First-principles data

crystal & space group & case & theory & result & observed \\
\hline
ScSbO$_{4}$ & I4$_{1}$/a, No. 88 & - & DFT (r2SCAN) & wavenumber of the lowest-lying optical phonon at the Brillouin zone centre (negative if imaginary) -94.85 cm^-1 & - \\
ZnIn$_{2}$Se$_{4}$ (zinc indium selenide) & P$\bar{4}$2m, No. 111 & -2% (001) biaxial strain & hybrid DFT (HSE06) & wavenumber of the lowest-lying optical phonon at the Brillouin zone centre (negative if imaginary) 56.97 cm^-1 & - \\
Nb3Au & Pm-3n & -0.5% biaxial strain in the (110) plane & hybrid DFT (HSE06) & wavenumber of the lowest-lying optical phonon at the Brillouin zone centre (negative if imaginary) 68.12 cm^-1 & - \\
AcAg$_{2}$BS$_{4}$ & I222, No. 23 & uniaxially strained by -1.2% along [100] & DFT (r2SCAN) & wavenumber of the lowest-lying optical phonon at the Brillouin zone centre (negative if imaginary) 18.47 cm^-1 & - \\
Pt-Ag-Zn compound Pt$_{2}$AgZn & Pmmm, No. 47 & - & PET-OMAD-S (machine-learned potential) & wavenumber of the lowest-lying optical phonon at the Brillouin zone centre (negative if imaginary) 73.75 cm^-1 & - \\
ordered In$_{0.8}$Al$_{0.2}$As & R3m, No. 160 & - & DFT (r2SCAN) & wavenumber of the lowest-lying optical phonon at the Brillouin zone centre (negative if imaginary) 33.79 cm^-1; average lattice thermal conductivity at 300 K 17.47 W/(m·K); lattice thermal conductivity perpendicular to the c axis at 300 K 19.74 W/(m·K); direction-averaged lattice contribution to the thermal conductivity at 300 K with every element isotopically pure 17.49 W/(m·K) & - \\
rhombohedral BaTiO3 & R3m & +0.8% biaxial strain in the (11-20) plane & DFT-PBEsol & wavenumber of the lowest-lying optical phonon at the Brillouin zone centre (negative if imaginary) 156.5 cm^-1; one-third of the trace of the high-frequency dielectric tensor 5.877; zero-frequency electronic refractive index (directional average) 2.424 & unstrained BaTiO3 (P4mm): electronic permittivity 5.76 (approximate, square of visible refractive index 2.4); unstrained BaTiO3 (perovskite): refractive index 2.4 (optical) \\
Cs$_{2}$TeI$_{4}$ & I4/mmm, No. 139 & - & hybrid DFT (HSE06) & wavenumber of the lowest-lying optical phonon at the Brillouin zone centre (negative if imaginary) 17.79 cm^-1 & - \\
silver copper titanium telluride (Ag$_{2}$Cu$_{2}$TiTe$_{4}$) & I$\bar{4}$2m, No. 121 & - & hybrid DFT (HSE06) & wavenumber of the lowest-lying optical phonon at the Brillouin zone centre (negative if imaginary) 43.74 cm^-1 & - \\
NaAg4Cl5 & I4/mmm & -0.75% uniaxial strain along [001] & DFT-PBEsol & wavenumber of the lowest-lying optical phonon at the Brillouin zone centre (negative if imaginary) 20.19 cm^-1 & - \\
mercury zinc selenide (Hg$_{2}$ZnSe$_{3}$) & P3m1, No. 156 & at a pressure of 2 GPa & Stillinger-Weber (force field) & wavenumber of the lowest-lying optical phonon at the Brillouin zone centre (negative if imaginary) 39.39 cm^-1 & - \\
NaScOsH6 & F-43m & on the lattice of NaLaOsH6 & PBEsol+D3(BJ) & wavenumber of the lowest-lying optical phonon at the Brillouin zone centre (negative if imaginary) 64.78 cm^-1; one-third of the trace of the high-frequency dielectric tensor 6.342; zero-frequency electronic refractive index (directional average) 2.518; optical anisotropy Δn (n$_{e}$ − n$_{o}$) 0.000 & - \\